Simulation summary

compound & space group & functional & result \\
\hline
Al4ZrY & F-43m, no. 216 & r²SCAN & Y 4d projected DOS at the Fermi level (states/eV per Y atom) 0.43; Zr 4d projected DOS at the Fermi level (states/eV per Zr atom) 0.94; Al 3p projected DOS at the Fermi level (states/eV per Al atom) 0.052 \\
ScSn2 & I41/amd & r²SCAN & Sc 3d projected DOS at the Fermi level (states/eV per Sc atom) 0.70; Sn 5s projected DOS at the Fermi level (states/eV per Sn atom) 0.053; Sn 5p projected DOS at the Fermi level (states/eV per Sn atom) 0.28 \\
Rh2CoY6 & P2_1/c, no. 14 & r²SCAN & Y 4d projected DOS at the Fermi level (states/eV per Y atom) 0.81; Co 3d projected DOS at the Fermi level (states/eV per Co atom) 0.40; Rh 4d projected DOS at the Fermi level (states/eV per Rh atom) 0.23 \\
Cu2Pd5La5 & C2/m, no. 12 & r²SCAN & La 5d projected DOS at the Fermi level (states/eV per La atom) 0.87; La 4f projected DOS at the Fermi level (states/eV per La atom) 0.085; Pd 4d projected DOS at the Fermi level (states/eV per Pd atom) 0.12; Cu 3d projected DOS at the Fermi level (states/eV per Cu atom) 0.069 \\
PdNiTe6 & R-3, no. 148 & r²SCAN+rVV10 & Ni 3d projected DOS at the Fermi level (states/eV per Ni atom) 0.36; Pd 4d projected DOS at the Fermi level (states/eV per Pd atom) 0.21; Te 5s projected DOS at the Fermi level (states/eV per Te atom) 0.020; Te 5p projected DOS at the Fermi level (states/eV per Te atom) 0.40 \\
La2Ir3CuSb4 & P-4m2 & r²SCAN & La 5d projected DOS at the Fermi level (states/eV per La atom) 0.52; La 4f projected DOS at the Fermi level (states/eV per La atom) 0.11; Ir 5d projected DOS at the Fermi level (states/eV per Ir atom) 0.42; Cu 3d projected DOS at the Fermi level (states/eV per Cu atom) 0.095; Sb 5s projected DOS at the Fermi level (states/eV per Sb atom) 0.044; Sb 5p projected DOS at the Fermi level (states/eV per Sb atom) 0.25 \\
SnAl3Sr4 & Pmm2, no. 25 & r²SCAN & Sr 4d projected DOS at the Fermi level (states/eV per Sr atom) 0.50; Al 3p projected DOS at the Fermi level (states/eV per Al atom) 0.70; Sn 5s projected DOS at the Fermi level (states/eV per Sn atom) 0.011; Sn 5p projected DOS at the Fermi level (states/eV per Sn atom) 0.23 \\
Ag3Br3F & Cmcm, no. 63 & r²SCAN+rVV10 & Ag 4d projected DOS at the Fermi level (states/eV per Ag atom) 0.46; Br 4p projected DOS at the Fermi level (states/eV per Br atom) 0.62; F 2p projected DOS at the Fermi level (states/eV per F atom) 0.15 \\
In3Ir2NiY3 & P-62m, no. 189 & r²SCAN & Y 4d projected DOS at the Fermi level (states/eV per Y atom) 0.56; Ni 3d projected DOS at the Fermi level (states/eV per Ni atom) 0.53; Ir 5d projected DOS at the Fermi level (states/eV per Ir atom) 0.37; In 5s projected DOS at the Fermi level (states/eV per In atom) 0.035; In 5p projected DOS at the Fermi level (states/eV per In atom) 0.50 \\
AlNb2Sb3 & P-4m2, no. 115 & r²SCAN & Nb 4d projected DOS at the Fermi level (states/eV per Nb atom) 0.43; Al 3p projected DOS at the Fermi level (states/eV per Al atom) 0.038; Sb 5s projected DOS at the Fermi level (states/eV per Sb atom) 0.006; Sb 5p projected DOS at the Fermi level (states/eV per Sb atom) 0.067 \\
TaP4 & C2/c, no. 15 & r²SCAN & Ta 5d projected DOS at the Fermi level (states/eV per Ta atom) 1.08; P 3p projected DOS at the Fermi level (states/eV per P atom) 0.11 \\
Ta3Nb4V & P4/mmm & r²SCAN & Ta 5d projected DOS at the Fermi level (states/eV per Ta atom) 1.04; Nb 4d projected DOS at the Fermi level (states/eV per Nb atom) 1.11; V 3d projected DOS at the Fermi level (states/eV per V atom) 1.20 \\
FeCrZr & Amm2, no. 38 & r²SCAN & Zr 4d projected DOS at the Fermi level (states/eV per Zr atom) 0.89; Cr 3d projected DOS at the Fermi level (states/eV per Cr atom) 0.77; Fe 3d projected DOS at the Fermi level (states/eV per Fe atom) 0.50 \\
Hf2In3 & Fdd2 & r²SCAN & Hf 5d projected DOS at the Fermi level (states/eV per Hf atom) 0.75; In 5s projected DOS at the Fermi level (states/eV per In atom) 0.017; In 5p projected DOS at the Fermi level (states/eV per In atom) 0.13 \\
Zn6Cu3Sc & P2_1/c, no. 14 & r²SCAN & Sc 3d projected DOS at the Fermi level (states/eV per Sc atom) 1.10; Cu 3d projected DOS at the Fermi level (states/eV per Cu atom) 0.082; Zn 3d projected DOS at the Fermi level (states/eV per Zn atom) 0.008 \\
Ga3Ca2Ge & Pmm2, no. 25 & r²SCAN & Ca 3d projected DOS at the Fermi level (states/eV per Ca atom) 0.31; Ga 4s projected DOS at the Fermi level (states/eV per Ga atom) 0.009; Ga 4p projected DOS at the Fermi level (states/eV per Ga atom) 0.21; Ge 4s projected DOS at the Fermi level (states/eV per Ge atom) 0.019; Ge 4p projected DOS at the Fermi level (states/eV per Ge atom) 0.14 \\
Ba2SbS3 & Immm & r²SCAN+rVV10 & Ba 5d projected DOS at the Fermi level (states/eV per Ba atom) 0.039; Sb 5s projected DOS at the Fermi level (states/eV per Sb atom) 0.16; Sb 5p projected DOS at the Fermi level (states/eV per Sb atom) 0.36; S 3p projected DOS at the Fermi level (states/eV per S atom) 0.15 \\
Ga9Ni13 & C2/m, no. 12 & r²SCAN & Ni 3d projected DOS at the Fermi level (states/eV per Ni atom) 0.53; Ga 4s projected DOS at the Fermi level (states/eV per Ga atom) 0.038; Ga 4p projected DOS at the Fermi level (states/eV per Ga atom) 0.26 \\
Ga8Pd3Ba3 & Immm, no. 71 & r²SCAN & Ba 5d projected DOS at the Fermi level (states/eV per Ba atom) 0.27; Pd 4d projected DOS at the Fermi level (states/eV per Pd atom) 0.12; Ga 4s projected DOS at the Fermi level (states/eV per Ga atom) 0.035; Ga 4p projected DOS at the Fermi level (states/eV per Ga atom) 0.24 \\
Cu2BaBSe4 & I-42m, no. 121 & r²SCAN & Ba 5d projected DOS at the Fermi level (states/eV per Ba atom) 0.10; Cu 3d projected DOS at the Fermi level (states/eV per Cu atom) 0.78; B 2p projected DOS at the Fermi level (states/eV per B atom) 0.076; Se 4p projected DOS at the Fermi level (states/eV per Se atom) 0.71 \\
Ga2Rh4MnMg & P4/mmm, no. 123 & r²SCAN & Mn 3d projected DOS at the Fermi level (states/eV per Mn atom) 0.38; Rh 4d projected DOS at the Fermi level (states/eV per Rh atom) 0.58; Ga 4s projected DOS at the Fermi level (states/eV per Ga atom) 0.033; Ga 4p projected DOS at the Fermi level (states/eV per Ga atom) 0.15 \\
Zn3Ru2 & P4_132, no. 213 & r²SCAN & Ru 4d projected DOS at the Fermi level (states/eV per Ru atom) 0.65; Zn 3d projected DOS at the Fermi level (states/eV per Zn atom) 0.009 \\
Zr4AsTe5 & C2/m, no. 12 & r²SCAN+rVV10 & Zr 4d projected DOS at the Fermi level (states/eV per Zr atom) 0.67; As 4s projected DOS at the Fermi level (states/eV per As atom) 0.005; As 4p projected DOS at the Fermi level (states/eV per As atom) 0.035; Te 5s projected DOS at the Fermi level (states/eV per Te atom) 0.004; Te 5p projected DOS at the Fermi level (states/eV per Te atom) 0.15 \\
Sc2Y3 & R-3m, no. 166 & r²SCAN & Y 4d projected DOS at the Fermi level (states/eV per Y atom) 0.93; Sc 3d projected DOS at the Fermi level (states/eV per Sc atom) 0.99 \\
AuLaSi & Immm, no. 71 & r²SCAN & La 5d projected DOS at the Fermi level (states/eV per La atom) 0.48; La 4f projected DOS at the Fermi level (states/eV per La atom) 0.052; Au 5d projected DOS at the Fermi level (states/eV per Au atom) 0.042; Si 3p projected DOS at the Fermi level (states/eV per Si atom) 0.14 \\
SnPd2Te3 & P-3m1, no. 164 & r²SCAN+rVV10 & Pd 4d projected DOS at the Fermi level (states/eV per Pd atom) 0.41; Sn 5s projected DOS at the Fermi level (states/eV per Sn atom) 0.093; Sn 5p projected DOS at the Fermi level (states/eV per Sn atom) 0.65; Te 5s projected DOS at the Fermi level (states/eV per Te atom) 0.053; Te 5p projected DOS at the Fermi level (states/eV per Te atom) 0.52 \\
RuHfC & P-62m, no. 189 & r²SCAN & Hf 5d projected DOS at the Fermi level (states/eV per Hf atom) 0.38; Ru 4d projected DOS at the Fermi level (states/eV per Ru atom) 0.65; C 2p projected DOS at the Fermi level (states/eV per C atom) 0.13 \\
NiZnP & F-43m & r²SCAN & Ni 3d projected DOS at the Fermi level (states/eV per Ni atom) 0.52; Zn 3d projected DOS at the Fermi level (states/eV per Zn atom) 0.024; P 3p projected DOS at the Fermi level (states/eV per P atom) 0.51 \\
Ga8Co4Sc & I4/mmm, no. 139 & r²SCAN & Sc 3d projected DOS at the Fermi level (states/eV per Sc atom) 0.70; Co 3d projected DOS at the Fermi level (states/eV per Co atom) 1.15; Ga 4s projected DOS at the Fermi level (states/eV per Ga atom) 0.027; Ga 4p projected DOS at the Fermi level (states/eV per Ga atom) 0.23 \\
BiY8As3Te4 & R-3m, no. 166 & r²SCAN+rVV10 & Y 4d projected DOS at the Fermi level (states/eV per Y atom) 0.62; Bi 6s projected DOS at the Fermi level (states/eV per Bi atom) 0.003; Bi 6p projected DOS at the Fermi level (states/eV per Bi atom) 0.094; As 4s projected DOS at the Fermi level (states/eV per As atom) 0.005; As 4p projected DOS at the Fermi level (states/eV per As atom) 0.054; Te 5s projected DOS at the Fermi level (states/eV per Te atom) 0.003 \\
NdB4 (neodymium tetraboride) & P4/mbm, no. 127 & r²SCAN & Nd 5d projected DOS at the Fermi level (states/eV per Nd atom) 0.21; B 2p projected DOS at the Fermi level (states/eV per B atom) 0.054 \\
Hf4C2BiTe & P-6m2, no. 187 & r²SCAN & Hf 5d projected DOS at the Fermi level (states/eV per Hf atom) 0.38; C 2p projected DOS at the Fermi level (states/eV per C atom) 0.064; Bi 6s projected DOS at the Fermi level (states/eV per Bi atom) 0.017; Bi 6p projected DOS at the Fermi level (states/eV per Bi atom) 0.65; Te 5s projected DOS at the Fermi level (states/eV per Te atom) 0.006; Te 5p projected DOS at the Fermi level (states/eV per Te atom) 0.050 \\